First-principles data

1. SnAg2BaSeS3 in No. 1: r²SCAN powder d 8.58 pm/V, largest d with pump and harmonic polarised alike 13.8 pm/V, Miller ratio 0.055 pm/V
2. CaHfO3 in P4mm: r²SCAN powder d 2.96 pm/V, largest d with pump and harmonic polarised alike 3.53 pm/V, Miller ratio 0.124 pm/V
3. AgHoTe2 in No. 113: r²SCAN powder d 2.63 pm/V, largest d with pump and harmonic polarised alike 3.60 pm/V, Miller ratio 0.004 pm/V
4. AgAl5Se8 in P-42m: r²SCAN powder d 7.40 pm/V, largest d with pump and harmonic polarised alike 10.1 pm/V, Miller ratio 0.074 pm/V
5. AgYTe2 in No. 113: r²SCAN powder d 0.74 pm/V, largest d with pump and harmonic polarised alike 1.01 pm/V, Miller ratio 0.001 pm/V